First-principles data

We ran DFT (PBEsol) on rock-salt barium oxide and found that its calculated density is 6.081 g/cc, its avg. NN distance rNN is 2.756 Å, its lattice parameter along the a axis is 5.512 Å and its Ba-site bond length averaged over the 6 nearest neighbours is 2.756 Å. Experiment gives BaO (Fm-3m) a density of 5.992 g/cm³ and a = 5.53 Å (rock salt).

When LuPdCd [P-62m] is calculated with DFT (r2SCAN), the calculated density is 10.59 g/cc, the decomposition energy ΔEd (compound minus competing phases) is -4 meV/atom, the E_coh per atom is 3.86 eV atom⁻¹ and the DOS at the Fermi level is 0.67 per eV per atom.

When U₃Rh₄Ge₄ [Immm, No. 71] is calculated with DFT (r2SCAN), the calculated density is 11.32 g/cc, the decomposition energy ΔEd (compound minus competing phases) is 11 meV/atom and the E_coh per atom is 5.59 eV atom⁻¹.

We ran r²SCAN+rVV10 on lithium indium diselenide (LiInSe₂) [R3̄m, No. 166] and found that its calculated density is 5.45 g/cc, its decomposition energy ΔEd (compound minus competing phases) is 36 meV/atom and its E_coh per atom is 3.41 eV atom⁻¹. When LiInSe2 (orthorhombic, Pna21) is measured, the density is 4.47 g/cm³.

When Ta₃TiC₂ [P3m1, No. 156] is calculated with DFT (r2SCAN), the calculated density is 12.49 g/cc, the avg. NN distance rNN is 2.173 Å, the lattice parameter along the a axis is 3.095 Å, the c-axis length is 9.854 Å and the Ti-site bond length averaged over the 3 nearest neighbours is 2.153 Å.

When Rb₂PdI₅ [P4/mmm, No. 123] is calculated with r²SCAN+rVV10, the calculated density is 4.57 g/cc, the decomposition energy ΔEd (compound minus competing phases) is 24 meV/atom and the E_coh per atom is 2.62 eV atom⁻¹.

We ran DFT (r2SCAN) on Sr₃H₅ [P6₃/mcm, No. 193] and found that its calculated density is 3.43 g/cc, its decomposition energy ΔEd (compound minus competing phases) is 72 meV/atom, its E_coh per atom is 2.68 eV atom⁻¹ and its DOS at the Fermi level is 0.13 per eV per atom.

When CsSn₂Br₅ [I4/mcm, No. 140] is calculated with r²SCAN+rVV10, the calculated density is 4.73 g/cc, the decomposition energy ΔEd (compound minus competing phases) is -21 meV/atom and the E_coh per atom is 3.07 eV atom⁻¹.